## ScZrNiPt intermetallic (F-43m, #216)
r2SCAN results
Fermi-level DOS projected onto Sc 3d orbitals (per eV per Sc atom): 0.60
Fermi-level DOS projected onto Zr 4d orbitals (per eV per Zr atom): 1.02
Fermi-level DOS projected onto Ni 3d orbitals (per eV per Ni atom): 0.64
Fermi-level DOS projected onto Pt 5d orbitals (per eV per Pt atom): 0.26

## LaEuTe2 (lanthanum europium telluride) (R-3m, #166)
r²SCAN+rVV10 results
Fermi-level DOS projected onto La 5d orbitals (per eV per La atom): 0.99
Fermi-level DOS projected onto La 4f orbitals (per eV per La atom): 0.17
Fermi-level DOS projected onto Eu 5d orbitals (per eV per Eu atom): 0.41
Fermi-level DOS projected onto Eu 4f orbitals (per eV per Eu atom): 0.17
Fermi-level DOS projected onto Te 5s orbitals (per eV per Te atom): 0.003
Fermi-level DOS projected onto Te 5p orbitals (per eV per Te atom): 0.070

## UWB4 (Pbam)
r2SCAN results
Fermi-level DOS projected onto U 6d orbitals (per eV per U atom): 0.17
Fermi-level DOS projected onto U 5f orbitals (per eV per U atom): 1.34
Fermi-level DOS projected onto W 5d orbitals (per eV per W atom): 0.54
Fermi-level DOS projected onto B 2p orbitals (per eV per B atom): 0.051

## MgIrGa3 intermetallic (P21/m, #11)
r2SCAN results
Fermi-level DOS projected onto Ir 5d orbitals (per eV per Ir atom): 0.39
Fermi-level DOS projected onto Ga 4s orbitals (per eV per Ga atom): 0.048
Fermi-level DOS projected onto Ga 4p orbitals (per eV per Ga atom): 0.20